- monoclinic MgAgAl3 [P21/m]: r²SCAN zz component of the Mg electric-field-gradient tensor in its principal axis system 1.06 ×10²¹ V/m², asymmetry parameter of the electric field gradient at Mg 0.90, magnitude of the Mg quadrupole coupling constant 5.11 MHz, highest Mg NQR frequency 1.37 MHz, zz component of the Ag electric-field-gradient tensor in its principal axis system -1.29 ×10²¹ V/m², asymmetry parameter of the electric field gradient at Ag 0.47
- cubic Rb4MgCd3Cl12 [Im-3m]: r2SCAN+rVV10 energy separation ΔE to the next valence band 0.15 eV